Computed values

Q: What does r²SCAN shifted to the HSE06 gap give for praseodymium ruthenate pyrochlore (remark: 4f levels left out)?
A: The refractive index at long wavelengths is 2.65, the electronic permittivity is 7.00, the refractive index at 589 nm is 3.16, the onset of direct absorption at 1 per μm is 1.72 eV, the calculated onset above band gap is 0.17 eV and the onset of direct absorption at 10 per μm is 1.99 eV.